Simulation summary

ScMnC2 in P4/nmm by PET-OMat-S (machine-learned potential) → atomic volume 10.4 Å3/atom
Ba2Pt3InSn4 in P-4m2 by r2SCAN → calculated band gap 0.00 eV
Sr2ScO3 in Immm by r2SCAN → formation energy -3.04 eV/atom
RhAgP2O8 in No. 12, +3% biaxial strain in the (001) plane by MS-PBEl → magnetization M 0.06 μB/atom
Hf2ZrRu3 in No. 123 by r2SCAN → shear elastic modulus 102 GPa, Young's modulus E 261 GPa, Poisson's ratio 0.29, mass per unit volume 12.2 g/cm³, hydrostatic bulk modulus 204 GPa, universal anisotropy index (5G_V/G_R + K_V/K_R − 6) 0.38
BaGaSbO5 in No. 15, (110)-oriented surface, outermost layer O, subsurface Ba, from the bulk band edges by r2SCAN → E_vac − E_CBM 3.45 eV
Li2YScTe4 in No. 65 by r2SCAN → DOS near E_F (about ±0.4 eV) 0.201 states/eV per atom, total-energy difference E − E(ordered P2/m) 96.71 meV/atom
ZrPtSSe3 in Cm by rev-vdW-DF2 → conduction-band effective mass 0.47 mₑ